Computed values

monoclinic BiFeSe in P21/c by r2SCAN meta-GGA -> electrons per atom (filled shells, Bi 6s) 1.9, band centre from the Fermi level (filled shells, Bi 6s) -11.23 eV, electrons per atom (filled shells, Bi 6p) 3.1, band centre from the Fermi level (filled shells, Bi 6p) -3.24 eV, electrons per atom (filled shells, Fe 3d) 6.7, band centre from the Fermi level (filled shells, Fe 3d) -2.93 eV
tetragonal CaLa3Sn12 in P4/mmm by r2SCAN meta-GGA -> absorption of a small sphere in water (400 to 700 nm) 13 μm²/μm³, absorption of a small sphere in water (700 to 1350 nm) 2.4 μm²/μm³
Hf6CoSi2 in P-62m by r2SCAN meta-GGA -> plasma frequency 3.71 eV, rms Fermi velocity 3.39 ×10⁵ m/s, resistivity times mean free path 12.7 ×10⁻¹⁶ Ω m², lowest plasma frequency 2.45 eV, highest plasma frequency 5.41 eV, resistivity times mean free path along best axis 6.13 ×10⁻¹⁶ Ω m²
orthorhombic Y2MoO6 in Ccce by r²SCAN+rVV10 -> formation energy -3.2 eV per atom
W7MoSe16 in P-6m2, Re on Mo's site by r²SCAN+rVV10 with HSE06 band edges -> zero phonon line (hole capture at charge 0) 1.01 eV, relaxation energy (hole capture at charge 0) 0.20 eV, mean phonon energy (hole capture at charge 0) 16 meV, lower bound on the Huang Rhys factor (hole capture at charge 0) 11.9, classical barrier to nonradiative capture (hole capture at charge 0) 0.83 eV, emission peak if radiative (hole capture at charge 0) 0.81 eV
rhombohedral Ir2TiAl4 in R-3m by HSEsol -> volume 15 Å³ per atom
SrIr2Ge2 in I4/mmm, (001) surface by r2SCAN meta-GGA -> work function 1.7 eV
orthorhombic CuPtSbS3 in P212121 by r²SCAN shifted to the HSE06 gap -> calculated onset above band gap 0.16 eV, onset of direct absorption at 10 per μm 1.66 eV, direct absorption at 589 nm 36 per μm, efficiency of an ideal solar cell 0.5 μm thick by direct absorption 28.9 %
Al2SbAs in I-42d by HSE06 with spin–orbit coupling -> undoped Seebeck coefficient (900 K) -228 μV/K
monoclinic BaCa2SnI8 in P2/m by r²SCAN+rVV10 -> energy above hull 67 meV/atom, cohesive energy 3.32 eV/atom, density 4.28 g/cm³, formation energy with spin-orbit coupling -1.494 eV/atom
YPd2P2 in I4/mmm by r2SCAN meta-GGA -> bulk modulus 143 GPa
monoclinic Li4ZnF7 in Cm by HSE06 hybrid DFT -> calculated band gap 0.2 eV
VPt in P4/mmm, +4.5% biaxial strain in the (100) plane, other dimensions held by HSE12s (remark: without LO-TO splitting) -> highest zone-center phonon 185 cm⁻¹
1T-TiTe2, at 300 K by r²SCAN+rVV10 -> median speed (heat carriers along the best direction) 1.7 km/s, median lifetime (heat carriers along the best direction) 18 ps
tetragonal Ta2NbRu3 in P4/mmm, at 10 GPa by GGA-PBEsol -> volume 15 Å³ per atom
GeSi3O8 in P3221, interstitial O, in the growth that favours it most by r²SCAN with HSE06 band edges -> formation energy with Fermi level in mid gap 3.22 eV
tetragonal Ni9ZnSb2 in I4/mmm, I4/mmm order with 67% unlike pairs by r2SCAN meta-GGA -> volume 12 Å³ per atom
orthorhombic La6AuGe2 in Immm by r2SCAN meta-GGA -> mean Bader charge (La) 0.90 e, mean Bader charge (Au) -2.14 e, mean Bader charge (Ge) -1.62 e
YAu2Zn2Ga2 in R-3m by r2SCAN meta-GGA -> calculated band gap with spin-orbit coupling 0.00 eV
triclinic C12H15O2S4Sb in P-1 by r²SCAN+rVV10 -> electrons per atom (filled shells, Sb 5s) 1.8, band centre from the valence band top (filled shells, Sb 5s) -7.27 eV, electrons per atom (filled shells, Sb 5p) 2.3, band centre from the valence band top (filled shells, Sb 5p) -2.44 eV, electrons per atom (filled shells, H 1s) 0.7, band centre from the valence band top (filled shells, H 1s) -5.38 eV
P63/mmc RhTe(10-10) on Pbam PbZrO3(001) by r²SCAN+rVV10 (remark: this method failed a lab check: work of separation) -> work of separation 0.41 J/m²
tetragonal Ni7GeSi2 in I4/mmm by r2SCAN meta-GGA -> interband ε2 (3 eV) 8.7, interband ε2 (5 eV) 7.7
monoclinic NH4In4IBr4 in P21/m by DD-RSH-CAM with spin-orbit coupling -> calculated excess of the least direct gap over the band gap by DD-RSH-CAM 0.26 eV
trigonal PbBiPuO6 in P-31c by r²SCAN+U -> sizes of spin moments (with spin-orbit coupling, Pu) 1.18 μB